Simulation summary

Compound  Space group  System  Theory  Remark  Result
BiSbTe  P3m1, no. 156  pair: Bi Sb  PET-MAD, in a cluster expansion on structures that the potential relaxed and DFT didn't  not scaled to DFT  ordering energy from an MLIP-based cluster expansion, scaled to DFT 39 meV/atom
yttrium iridium silicide (Y$_2$IrSi$_3$)  P6/mmm, no. 191  -  DFT (r2SCAN)  -  volume per atom 19.3 Å³ per atom
nickel iron sulfide (NiFe$_2$S$_2$)  C2, no. 5  -  r2SCAN+rVV10  -  volumetric mass density 5.43 g/cm3; energy above the lowest-energy combination of other phases 161 meV/atom; atomization energy per atom 4.47 eV per atom; DOS at E$_F$ 0.13 per eV per atom
NbMo intermetallic  Pm-3m, no. 221  -  DFT (r2SCAN)  -  volume per atom 16.7 Å³ per atom
lanthanum yttrium arsenide (La$_3$YAs$_4$)  Pm-3m, no. 221  -  DFT-LDA  -  volume per atom 26.9 Å³ per atom
face-centered cubic lead  -  -  DFT (PBE)  -  density of electronic states g(E) within roughly 0.2 eV on either side of the Fermi level 0.486 states/eV per atom; mean carrier speed at the Fermi energy 14.54 10⁵ m/s
Ta2FeH2  I4/mmm  -  DFT (r2SCAN)  -  charge-current spin polarization P$_j$ (majority spin positive) 0.0 %; minimum plasma energy ħω_p over all directions 3.19 eV; ω$_p$ (maximum over directions) 3.74 eV; ρ × λ 15.2 10⁻¹⁶ Ω m²; best-axis resistivity scaling figure of merit ρ$_0$ × λ 14.1 10⁻¹⁶ Ω m²; ρλ along the worst axis 18.2 10⁻¹⁶ Ω m²
Cu3Au-type SnPt$_3$  -  under 8 GPa pressure  DFT (PBEsol)  -  electron-phonon coupling strength λ 0.214; electron mean free path at 300 K 7.706 nm
Zr$_2$NbCN$_2$  P3m1, no. 156  -  DFT (PBEsol)  -  basal-plane resistivity scaling figure of merit (ρ$_{0λ}$) 8.885 10⁻¹⁶ Ω m²; c-axis resistivity–mean free path product 10.47 10⁻¹⁶ Ω m²; Poisson's ratio (Hill) 0.239; aggregate compressional wave velocity V$_P$ 8.247 km s⁻¹; polycrystalline transverse sound velocity 4.832 km s⁻¹; θ$_D$ from the mean sound velocity 704.8 K
potassium sodium aluminum arsenide (K$_2$NaAlAs$_2$)  Ibam, no. 72  -  PET-MAD-S 1.6+D3(BJ) (machine-learned potential)  -  lowest zone-center optical phonon frequency (negative if imaginary) 81.23 cm^-1
LiMnBi intermetallic  P4/nmm, no. 129  -  r2SCAN+rVV10, averaged at 300 K  -  direction-averaged hole mass 0.61 m_e
Al$_2$In$_3$As$_2$Sb$_3$  Imm2, no. 44  shear strain of +4.5% between the [010] and [100] directions  CHGNet 0.3.0 (machine-learned potential)  -  strain energy per atom 0.402 meV/atom; σ$_{shear}$ 0.092 GPa
CaMg$_2$Bi$_2$ intermetallic  P-3m1, no. 164  under 1 GPa pressure  DFT-LDA  -  electron effective mass m* 0.28 m_e
calcium tin chloride (CaSnCl$_4$)  C2/m, no. 12  -  HSE06+D3  -  calculated lowest direct bandgap 3.90 eV; volumetric mass density 2.97 g/cm3; energy above the lowest-energy combination of other phases 55 meV/atom
zinc-blende gallium antimonide  F-43m, no. 216  biaxial ε$_∥$ = +1.5%, (110) plane  LAK  -  strain energy per atom 4.754 meV/atom; direction-averaged in-plane stress σ$_{ip}$ (positive for tension) 1.554 GPa
platinum tin selenide (PtSnSe)  Pca2$_1$, no. 29  -  hybrid DFT (HSE06)  -  calculated lowest direct bandgap 0.90 eV
sodium gallium aluminum fluoride (Na$_3$GaAl$_2$F$_{12}$)  P1, no. 1  -  DFT (r2SCAN)  without LO-TO splitting  top zone-centre optical mode 693 cm^-1
ZrCl (zirconium monochloride)  R-3m, no. 166  -  r2SCAN+rVV10  -  interlayer sliding barrier 1.06 meV/Å^2
molybdenum tantalum carbide (MoTa$_2$C$_3$)  P-3m1, no. 164  -  DFT (PBE)  doubtful: it includes the strain energy of another functional's geometry  formation energy per atom -0.39 eV per atom
4H-SiC sample with 10^16.1 beryllium impurity atoms per cubic centimeter, grown at an anion share of 1 and a temperature of 2000 °C  -  -  Ours   (r2SCAN)  -  E$_A$ − E$_V$ 0.282 eV; log₁₀ solid solubility (cm⁻³) 18.57; chemical potential excess over saturation -1.04 eV
4H-SiC sample with 10^18.9 aluminum impurity atoms per cubic centimeter, grown at an anion share of 0 and a temperature of 1525 °C  -  -  Ours   (r2SCAN)  -  log10 p (cm^-3) 18.16; E$_A$ − E$_V$ 0.160 eV; chemical potential excess over saturation -0.530 eV
MnCaPH  P4/nmm, no. 129  -  DFT (r2SCAN)  -  largest principal effective mass of holes 1.12 m_e; energy separation between the highest and second-highest valence bands at the VBM k-point 0.06 eV; minimum energy separation to the next conduction band for states near the CBM 0.00 eV; smallest energy separation to the next band among states near the valence band maximum 0.00 eV
magnesium zinc selenide (MgZnSe$_2$)  P3m1, no. 156  -1.5% biaxial (0001) strain at constant perpendicular cell length  DFT (PBEsol)  -  ⟨d$_{NN}$⟩ 2.450 Å; shortest Mg–neighbor distance in the first coordination shell 2.503 Å; distance from Mg to its farthest first-shell neighbor 2.558 Å
LaAs (lanthanum arsenide)  Fm-3m, no. 225  fixed LaP cell  DFT (r2SCAN)  doubtful  density of electronic states g(E) within roughly 0.2 eV on either side of the Fermi level 0.050 states/eV per atom